| Formula | Symmetry | Case | Method | Remark | Result |
|---|---|---|---|---|---|
| CuInAu2Sn2 | R3m | - | r2SCAN meta-GGA | - | formation energy -0.1 eV per atom |
| CaV4O4(PO4)4 | P-1, #2 | - | r2SCAN+U | - | energy above hull 81 meV/atom; density 3.38 g/cm³ |
| Y2MgS3 | I4/mmm, #139 | - | r2SCAN meta-GGA | - | permittivity at 633 nm (ε1) 2.9; permittivity at 633 nm (ε2) 3.0 |
| RbSbS2 | P-1, #2 | sulfur vacancy, Wyckoff 2i, x = 0.33, y = 0.98, z = 0.37, growth conditions giving the defect its lowest formation energy | r2SCAN+rVV10 with HSE06 band edges | further charges may be stable | formation energy with Fermi level in mid gap 0.89 eV |
| Rb2La2PuO6 | C2/m | - | r2SCAN+U | - | sizes of spin moments (with spin-orbit coupling, Pu) 3.39 μB; net spin moment (with spin-orbit coupling) 3.86 μB per formula unit |
| Ti2Sn3O10 | Cmm2, #35 | conduction-band electrons | HSE06+SOC | - | Seebeck coefficient at 300 K (doping 1e+18 per cm³) -519 μV/K; Seebeck coefficient at 300 K (doping 1e+19 per cm³) -323 μV/K; Seebeck coefficient at 300 K (doping 1e+20 per cm³) -141 μV/K; Seebeck coefficient at 300 K (doping 1e+21 per cm³) -39 μV/K |
| Ca2Lu3N4 | R-3m, #166 | - | DFT (PBEsol) | - | density 7.66 g/cm³; energy above competing phases 24 meV/atom; states at Fermi level 0.09 per eV per atom |
| Tl2Ca2O5 | Cmcm, #63 | (131) surface | r2SCAN meta-GGA | - | surface energy 0.8 J/m² |
| AgSH | Aem2 | - | HSE06 hybrid DFT | - | computed band gap 2.4 eV |
| Ba4Sr3MgGe4 | Pm | +0.75% biaxial strain in the (001) plane | HSE06 hybrid DFT | - | computed band gap 0.5 eV |
| Ba2In4Ga3Sn | P-4m2, #115 | - | r2SCAN meta-GGA | - | unscreened plasma energy of free electrons 4.73 eV; least unscreened plasma energy over polarisations 2.13 eV; lowest plasmon 11.08 eV; plasmonic quality −ε1/ε2 at 633 nm 0.09; sunlight absorbed by an opaque piece 37 %; daylight through a 10 nm film 17 % |
| Fe11Si5 | Pm-3m, #221 | - | optB86b-vdW | doubtful: the average over energy may be far from the value at the Fermi level itself, and can even change the other way | spin polarisation near the Fermi level 40.03 % |
| Pr2Ti2O5S2 | I4/mmm, #139 | conduction-band electrons | HSE06 hybrid DFT | - | Seebeck coefficient at 600 K (doping 1e+18 per cm³) -628 μV/K; Seebeck coefficient at 600 K (doping 1e+19 per cm³) -430 μV/K; Seebeck coefficient at 600 K (doping 1e+20 per cm³) -233 μV/K; Seebeck coefficient at 600 K (doping 1e+21 per cm³) -58 μV/K |
| Hf3ZrS8 | R-3m, #166 | temperature: 300 K | r2SCAN+rVV10 | - | cubic forces at classical thermal displacements percent of harmonic 17; four phonon percent of heat carrying phonons scattering 7; tunnelling percent of conductivity 2 |
| La2Zr2O5Te2 | I4/mmm, #139 | - | HSE06 hybrid DFT | - | computed smallest direct gap 1.822 eV |
| CuNbO3 | P21/c, #14 | conduction-band electrons | HSE06+SOC | - | highest power factor over relaxation time (with a coefficient of at least 100 microvolt per K, 300 K) 11 ×10¹⁰ W/(m K² s) |
| 3C-carborundum | F-43m, #216 | cobalt in an interstitial position | HSE06 hybrid DFT | - | zero phonon line (hole capture at charge 0) 1.53 eV; relaxation energy (hole capture at charge 0) 0.42 eV; mean phonon energy (hole capture at charge 0) 83 meV; lower bound on the Huang Rhys factor (hole capture at charge 0) 5.0; classical barrier to nonradiative capture (hole capture at charge 0) 0.75 eV; emission peak if radiative (hole capture at charge 0) 1.12 eV |
| BaCuCrAs2 | I-4m2 | spins parallel | HSE06 hybrid DFT | - | computed band gap 0.0 eV |
| Rb2Zn3Se4 | Ibam | - | HSE06 hybrid DFT | - | computed least direct gap 3.20 eV; computed band gap with spin-orbit coupling 3.06 eV; computed least direct gap with spin-orbit coupling 3.06 eV |
| CuMg4O5 | I4/mmm | - | r2SCAN+U | - | net magnetic moment 0.1 μB per atom |
| amorphous Zr0.42Ta0.34La0.24O2.05 | - | - | r2SCAN with HSE06's shift | a learned potential made the glass | computed Tauc gap 5.021 eV; refractive index at 633 nm 2.127 |
| Sn0.067C0.933 | Fd-3m, #227 | substitutionally disordered alloy | HSE06 hybrid DFT | Its mixing energy is beyond any such alloy's, so the calculation probably failed | computed band gap 3.2 eV |
| Ti6Sn2As | P-62m | - | r2SCAN meta-GGA | - | field gradient Vzz (Sn) 13.2 ×10²¹ V/m²; field gradient's asymmetry (Sn) 0.00; field gradient Vzz (As) -5.24 ×10²¹ V/m²; field gradient's asymmetry (As) 0.00; quadrupole coupling size (As) 39.4 MHz; highest NQR line (As) 19.7 MHz |
| Y2MgNi | P4/mmm, #123 | - | r2SCAN meta-GGA | - | nearest neighbours (Y–Ni) 2.92 Å; nearest neighbours (Y–Mg) 3.38 Å |